First-principles data

compound, space group, functional, mean atomic volume [Å3/atom]
RbTlCaBr6, "P-31c, No. 163", r²SCAN+rVV10, 37.0